DFT results

## ScTiCu₄Al₂ [I4₁/amd, #141]
DFT (r2SCAN) results
average Sc Bader charge: 1.49 e
average Ti Bader charge: 1.35 e
average Cu Bader charge: -1.23 e
average Al Bader charge: 1.04 e

## YbOs₂ [P6₃/mmc, #194]
DFT (r2SCAN) results
average Yb Bader charge: 1.45 e
average Os Bader charge: -0.72 e